{"formula": "CH6N2", "sg": "P2_1/c, #14", "xc": "r²SCAN+rVV10", "vibrational free energy (50 K) [meV/atom]": 253, "vibrational free energy (100 K) [meV/atom]": 251, "vibrational free energy (200 K) [meV/atom]": 246, "vibrational free energy (298 K) [meV/atom]": 237, "vibrational free energy (600 K) [meV/atom]": 193, "vibrational free energy (1000 K) [meV/atom]": 103}
{"formula": "ZnAlBS4", "sg": "I-4", "xc": "r2SCAN", "vibrational free energy (50 K) [meV/atom]": 59, "vibrational free energy (100 K) [meV/atom]": 57, "vibrational free energy (200 K) [meV/atom]": 46, "vibrational free energy (298 K) [meV/atom]": 28, "vibrational free energy (600 K) [meV/atom]": -67, "vibrational free energy (1000 K) [meV/atom]": -248}
{"formula": "KYGeS4", "sg": "P2_1, #4", "xc": "r²SCAN+rVV10", "vibrational free energy (50 K) [meV/atom]": 37, "vibrational free energy (100 K) [meV/atom]": 33, "vibrational free energy (200 K) [meV/atom]": 15, "vibrational free energy (298 K) [meV/atom]": -13, "vibrational free energy (600 K) [meV/atom]": -141, "vibrational free energy (1000 K) [meV/atom]": -368}
{"formula": "ZnFeGaO4", "sg": "Imma", "xc": "r²SCAN+U", "vibrational free energy (50 K) [meV/atom]": 67, "vibrational free energy (100 K) [meV/atom]": 66, "vibrational free energy (200 K) [meV/atom]": 58, "vibrational free energy (298 K) [meV/atom]": 44, "vibrational free energy (600 K) [meV/atom]": -38, "vibrational free energy (1000 K) [meV/atom]": -201}
{"formula": "Sr2ZnGe2O7", "sg": "P-421m", "xc": "r2SCAN", "vibrational free energy (50 K) [meV/atom]": 63, "vibrational free energy (100 K) [meV/atom]": 61, "vibrational free energy (200 K) [meV/atom]": 49, "vibrational free energy (298 K) [meV/atom]": 29, "vibrational free energy (600 K) [meV/atom]": -68, "vibrational free energy (1000 K) [meV/atom]": -253}
{"formula": "aragonite-type PrBO3", "xc": "r2SCAN", "vibrational free energy (50 K) [meV/atom]": 92, "vibrational free energy (100 K) [meV/atom]": 91, "vibrational free energy (200 K) [meV/atom]": 82, "vibrational free energy (298 K) [meV/atom]": 67, "vibrational free energy (600 K) [meV/atom]": -11, "vibrational free energy (1000 K) [meV/atom]": -166}
{"formula": "ZnTeO4", "sg": "C2/c, #15", "xc": "r2SCAN", "vibrational free energy (50 K) [meV/atom]": 71, "vibrational free energy (100 K) [meV/atom]": 69, "vibrational free energy (200 K) [meV/atom]": 59, "vibrational free energy (298 K) [meV/atom]": 43, "vibrational free energy (600 K) [meV/atom]": -43, "vibrational free energy (1000 K) [meV/atom]": -211}
{"formula": "Sc2SeS2", "sg": "Immm, #71", "xc": "r2SCAN", "vibrational free energy (50 K) [meV/atom]": 38, "vibrational free energy (100 K) [meV/atom]": 35, "vibrational free energy (200 K) [meV/atom]": 20, "vibrational free energy (298 K) [meV/atom]": -6, "vibrational free energy (600 K) [meV/atom]": -126, "vibrational free energy (1000 K) [meV/atom]": -343}
{"formula": "Ni3B", "sg": "Cmcm, #63", "xc": "r2SCAN", "vibrational free energy (50 K) [meV/atom]": 52, "vibrational free energy (100 K) [meV/atom]": 50, "vibrational free energy (200 K) [meV/atom]": 39, "vibrational free energy (298 K) [meV/atom]": 19, "vibrational free energy (600 K) [meV/atom]": -81, "vibrational free energy (1000 K) [meV/atom]": -270}
{"formula": "GdMnGe2O7", "sg": "Cmme, #67", "xc": "r²SCAN+U", "vibrational free energy (50 K) [meV/atom]": 73, "vibrational free energy (100 K) [meV/atom]": 71, "vibrational free energy (200 K) [meV/atom]": 63, "vibrational free energy (298 K) [meV/atom]": 48, "vibrational free energy (600 K) [meV/atom]": -33, "vibrational free energy (1000 K) [meV/atom]": -194}
{"formula": "CaSc2Se4", "sg": "P2/m, #10", "xc": "r²SCAN+rVV10", "vibrational free energy (50 K) [meV/atom]": 30, "vibrational free energy (100 K) [meV/atom]": 26, "vibrational free energy (200 K) [meV/atom]": 8, "vibrational free energy (298 K) [meV/atom]": -22, "vibrational free energy (600 K) [meV/atom]": -157, "vibrational free energy (1000 K) [meV/atom]": -395}
{"formula": "monoclinic GaAlO3", "sg": "C2/m, #12", "xc": "r2SCAN", "vibrational free energy (50 K) [meV/atom]": 83, "vibrational free energy (100 K) [meV/atom]": 82, "vibrational free energy (200 K) [meV/atom]": 77, "vibrational free energy (298 K) [meV/atom]": 66, "vibrational free energy (600 K) [meV/atom]": -1, "vibrational free energy (1000 K) [meV/atom]": -143}
{"formula": "GaAl2Sb3", "sg": "Cc, #9", "xc": "r²SCAN+rVV10", "vibrational free energy (50 K) [meV/atom]": 33, "vibrational free energy (100 K) [meV/atom]": 29, "vibrational free energy (200 K) [meV/atom]": 9, "vibrational free energy (298 K) [meV/atom]": -22, "vibrational free energy (600 K) [meV/atom]": -157, "vibrational free energy (1000 K) [meV/atom]": -396}
{"formula": "FeTiTaO6", "sg": "P4_2nm, #102", "xc": "r²SCAN+U", "vibrational free energy (50 K) [meV/atom]": 69, "vibrational free energy (100 K) [meV/atom]": 68, "vibrational free energy (200 K) [meV/atom]": 60, "vibrational free energy (298 K) [meV/atom]": 45, "vibrational free energy (600 K) [meV/atom]": -37, "vibrational free energy (1000 K) [meV/atom]": -201}
{"formula": "Na2B2S5", "sg": "Pnma, #62", "xc": "r2SCAN", "vibrational free energy (50 K) [meV/atom]": 57, "vibrational free energy (100 K) [meV/atom]": 53, "vibrational free energy (200 K) [meV/atom]": 36, "vibrational free energy (298 K) [meV/atom]": 11, "vibrational free energy (600 K) [meV/atom]": -104, "vibrational free energy (1000 K) [meV/atom]": -312}
{"formula": "Sr3Te2S", "sg": "I4/mmm, #139", "xc": "r²SCAN+rVV10", "vibrational free energy (50 K) [meV/atom]": 20, "vibrational free energy (100 K) [meV/atom]": 14, "vibrational free energy (200 K) [meV/atom]": -13, "vibrational free energy (298 K) [meV/atom]": -52, "vibrational free energy (600 K) [meV/atom]": -215, "vibrational free energy (1000 K) [meV/atom]": -491}
{"formula": "Eu(OH)I", "sg": "C2/m", "xc": "r2SCAN", "vibrational free energy (50 K) [meV/atom]": 95, "vibrational free energy (100 K) [meV/atom]": 89, "vibrational free energy (200 K) [meV/atom]": 69, "vibrational free energy (298 K) [meV/atom]": 39, "vibrational free energy (600 K) [meV/atom]": -88, "vibrational free energy (1000 K) [meV/atom]": -310}
{"formula": "MgGeP2", "sg": "I-42d", "xc": "r2SCAN", "vibrational free energy (50 K) [meV/atom]": 47, "vibrational free energy (100 K) [meV/atom]": 45, "vibrational free energy (200 K) [meV/atom]": 32, "vibrational free energy (298 K) [meV/atom]": 11, "vibrational free energy (600 K) [meV/atom]": -96, "vibrational free energy (1000 K) [meV/atom]": -294}
{"formula": "MgTiRhGa", "sg": "F-43m, #216", "xc": "r2SCAN", "vibrational free energy (50 K) [meV/atom]": 38, "vibrational free energy (100 K) [meV/atom]": 36, "vibrational free energy (200 K) [meV/atom]": 21, "vibrational free energy (298 K) [meV/atom]": -4, "vibrational free energy (600 K) [meV/atom]": -123, "vibrational free energy (1000 K) [meV/atom]": -339}
{"formula": "TlPO3", "sg": "P21/c", "xc": "r2SCAN", "vibrational free energy (50 K) [meV/atom]": 78, "vibrational free energy (100 K) [meV/atom]": 73, "vibrational free energy (200 K) [meV/atom]": 56, "vibrational free energy (298 K) [meV/atom]": 31, "vibrational free energy (600 K) [meV/atom]": -78, "vibrational free energy (1000 K) [meV/atom]": -274}
{"formula": "BaNd2CoS5", "sg": "I4/mcm", "xc": "r2SCAN", "vibrational free energy (50 K) [meV/atom]": 31, "vibrational free energy (100 K) [meV/atom]": 27, "vibrational free energy (200 K) [meV/atom]": 7, "vibrational free energy (298 K) [meV/atom]": -23, "vibrational free energy (600 K) [meV/atom]": -160, "vibrational free energy (1000 K) [meV/atom]": -400}
{"formula": "K2Li14Zr3O14", "sg": "Immm", "xc": "r2SCAN", "vibrational free energy (50 K) [meV/atom]": 73, "vibrational free energy (100 K) [meV/atom]": 71, "vibrational free energy (200 K) [meV/atom]": 65, "vibrational free energy (298 K) [meV/atom]": 51, "vibrational free energy (600 K) [meV/atom]": -25, "vibrational free energy (1000 K) [meV/atom]": -181}
{"formula": "Ag2CuP2O7", "sg": "C2/c, #15", "xc": "r2SCAN", "vibrational free energy (50 K) [meV/atom]": 79, "vibrational free energy (100 K) [meV/atom]": 76, "vibrational free energy (200 K) [meV/atom]": 63, "vibrational free energy (298 K) [meV/atom]": 43, "vibrational free energy (600 K) [meV/atom]": -52, "vibrational free energy (1000 K) [meV/atom]": -230}
{"formula": "Na2TiF6", "sg": "P321, #150", "xc": "r2SCAN", "vibrational free energy (50 K) [meV/atom]": 51, "vibrational free energy (100 K) [meV/atom]": 48, "vibrational free energy (200 K) [meV/atom]": 35, "vibrational free energy (298 K) [meV/atom]": 13, "vibrational free energy (600 K) [meV/atom]": -95, "vibrational free energy (1000 K) [meV/atom]": -294}